DFT results

r2SCAN+D3(BJ) gives the (1 0 1) surface of AuPtCa4 [P4/mmm] (slab thickness = 12.1 Å) an electronic DOS in a window of about ±0.2 eV centered on the Fermi energy of 0.327 states/eV per atom.